Simulation summary

compound; symmetry; case; functional; remark; result; lab value
Cs3Cd2InBr8; #164; -; HSE06; -; "calculated minimum direct band gap 3.23 eV; calculated fundamental gap including spin–orbit effects 2.72 eV"; -
amorphous Ti86Te14 oxide; -; -; r²SCAN+rVV10; a learned potential made the glass; "density (d) 4.172 g cm⁻³; Young's modulus 104.788 GPa; mean coordination of the cations 5.380; bond length averaged over all bonds 1.938 Å; E_form -2.981 eV/atom"; -
Pd3Se; Immm; -; r²SCAN; -; "interband contribution to ε_2 at 3 eV 13; interband contribution to ε_2 at 5 eV 6.5"; -
In3Ga4Sn; Pmmn; -; r²SCAN; -; "reflectivity for light of wavelength 450 nm 86 %; reflectivity for light of wavelength 550 nm 85 %; reflectivity for light of wavelength 633 nm 85 %; reflectivity for light of wavelength 650 nm 85 %"; -
wurtzite cadmium(II) selenide; -; -2% biaxial strain parallel to (10-10); HSE06; -; "calculated minimum direct band gap 1.533 eV; strain-induced change in total energy 5.214 meV atom⁻¹; average of the two in-plane principal stresses (tension taken as positive) -1.429 GPa"; unstrained CdSe (P63mc): band gap = 1.73 eV (bulk)
Ga2PoSe4; #87; -; r²SCAN+rVV10; -; "hull distance 0.0 meV atom⁻¹; cohesive energy 3.31 eV/atom; theoretical density 5.96 g cm⁻³; DFT+SOC formation energy -0.558 eV/atom"; -
Cs2KRbO4Cl2; #8; -; r²SCAN+D4; -; formation enthalpy -1.37 eV/atom; -
RbEuPO4; #62; -; r²SCAN; -; electron effective mass m* 0.47 m_e; -
La2NiIr3; R-3m; -; r²SCAN; -; "real part of the dielectric constant at a wavelength of 633 nm -7.9; Im(ε) at 633 nm 22"; -
Sr3MoO6; #14; -; r²SCAN; doubtful; reciprocal of the direction-averaged inverse hole effective mass 4.132 m_e; -
La2MnCrO6; #14; -; r²SCAN+U; elastically unstable; "stiffness coefficient c11 310 GPa; stiffness coefficient c12 139 GPa; stiffness coefficient c13 119 GPa; stiffness coefficient c22 240 GPa; stiffness coefficient c23 79.5 GPa; stiffness coefficient c33 337 GPa"; -
MnFe(PO4)2; P21/m; -; r²SCAN+U; -; "bulk modulus divided by modulus of rigidity 1.33; longitudinal speed of sound 5.78 km/s; transverse elastic wave velocity v_t 3.54 km/s; mean sound speed 3.91 km/s; Debye characteristic temperature 517 K; minimal lattice thermal conductivity (k_min) 1.4 W/(m·K)"; -